Computed values

* FeCuY2O5 in Pmn21, start: r²SCAN: G0W0@r2SCAN G0W0 quasiparticle band gap (r2SCAN starting point) 2.19 eV, G0W0/r2SCAN lowest spin-allowed direct bandgap 2.21 eV, CBM spin splitting (G0W0, r²SCAN starting point) 0.00 eV, exchange splitting of the valence band maximum from G₀W₀ on top of r²SCAN 0.00 eV
* delafossite copper(I) chromite, start: r²SCAN: G0W0@r2SCAN G0W0 quasiparticle band gap (r2SCAN starting point) 2.67 eV, G0W0/r2SCAN lowest spin-allowed direct bandgap 2.92 eV, CBM spin splitting (G0W0, r²SCAN starting point) 0.00 eV, exchange splitting of the valence band maximum from G₀W₀ on top of r²SCAN 0.00 eV [experimental value: band gap = 3.2 eV]